Formula; Symmetry; Functional; Result
Cl4InMnTl; P21/m, #11; r²SCAN+U+rVV10; "electron effective mass mn* (density of states) 0.93 m_0; effective density of states in the conduction band at 300 K 2.3e+19 cm⁻³; gap to the next-higher conduction band in the same spin channel 0.13 eV; mh 2.2 m_0; valence band DOS mass 2.6 m_0; valence band effective density of states Nv at 300 K 1e+20 cm⁻³"
BaBeBr4; Pnna, #52; r²SCAN+rVV10; "electron effective mass mn* (density of states) 1.3 m_0; effective density of states in the conduction band at 300 K 3.7e+19 cm⁻³; CB1–CB2 separation 0.26 eV; mh 2.3 m_0; valence band DOS mass 2.6 m_0; valence band effective density of states Nv at 300 K 1.1e+20 cm⁻³"
CaSSeSr; R3m, #160; r²SCAN+rVV10; "electron effective mass mn* (density of states) 1.0 m_0; effective density of states in the conduction band at 300 K 2.6e+19 cm⁻³; CB1–CB2 separation 2.60 eV; mh 0.84 m_0; valence band DOS mass 1.3 m_0; valence band effective density of states Nv at 300 K 3.8e+19 cm⁻³"
RbMg4As2P; P4/mmm; r²SCAN+rVV10; "electron effective mass mn* (density of states) 0.47 m_0; effective density of states in the conduction band at 300 K 8.1e+18 cm⁻³; CB1–CB2 separation 0.53 eV; mh 0.86 m_0; valence band DOS mass 2.1 m_0; valence band effective density of states Nv at 300 K 7.9e+19 cm⁻³"
F6NiTi; Fm-3m, #225; r²SCAN+U; "electron effective mass mn* (density of states) 37 m_0; effective density of states in the conduction band at 300 K 5.6e+21 cm⁻³; gap to the next-higher conduction band in the same spin channel 0.00 eV; mh 12 m_0; valence band DOS mass 30 m_0; valence band effective density of states Nv at 300 K 4.1e+21 cm⁻³"
Ba3GeSe4; Pm, #6; r²SCAN+rVV10; "electron effective mass mn* (density of states) 2.1 m_0; effective density of states in the conduction band at 300 K 7.8e+19 cm⁻³; CB1–CB2 separation 1.78 eV; mh 2.3 m_0; valence band DOS mass 3.4 m_0; valence band effective density of states Nv at 300 K 1.5e+20 cm⁻³"
CaKPS4; P21/m, #11; r²SCAN+rVV10; "electron effective mass mn* (density of states) 0.94 m_0; effective density of states in the conduction band at 300 K 2.3e+19 cm⁻³; CB1–CB2 separation 0.20 eV; mh 1.4 m_0; valence band DOS mass 3.3 m_0; valence band effective density of states Nv at 300 K 1.5e+20 cm⁻³"
HO5STb; P21/c, #14; r²SCAN; "electron effective mass mn* (density of states) 2.6 m_0; effective density of states in the conduction band at 300 K 1e+20 cm⁻³; CB1–CB2 separation 0.00 eV; mh 8.3 m_0; valence band DOS mass 6.3 m_0; valence band effective density of states Nv at 300 K 3.9e+20 cm⁻³"
F4RbRh; C2/c, #15; r²SCAN; "electron effective mass mn* (density of states) 5.8 m_0; effective density of states in the conduction band at 300 K 3.5e+20 cm⁻³; CB1–CB2 separation 0.83 eV; mh 6.8 m_0; valence band DOS mass 16 m_0; valence band effective density of states Nv at 300 K 1.6e+21 cm⁻³"
Na2Sr7Al6F34; C2/m; r²SCAN; "electron effective mass mn* (density of states) 0.54 m_0; effective density of states in the conduction band at 300 K 1e+19 cm⁻³; CB1–CB2 separation 1.41 eV; mh 26 m_0; valence band DOS mass 16 m_0; valence band effective density of states Nv at 300 K 1.7e+21 cm⁻³"
AgF6KRb; Cm, #8; r²SCAN; "electron effective mass mn* (density of states) 7.4 m_0; effective density of states in the conduction band at 300 K 5.1e+20 cm⁻³; gap to the next-higher conduction band in the same spin channel 0.31 eV; mh 35 m_0; valence band DOS mass 18 m_0; valence band effective density of states Nv at 300 K 2e+21 cm⁻³"
C16H12N8PdPtS4; C2/m; r²SCAN+rVV10; "electron effective mass mn* (density of states) 6.9 m_0; effective density of states in the conduction band at 300 K 4.5e+20 cm⁻³; CB1–CB2 separation 0.05 eV; mh 6.1 m_0; valence band DOS mass 6.8 m_0; valence band effective density of states Nv at 300 K 4.5e+20 cm⁻³"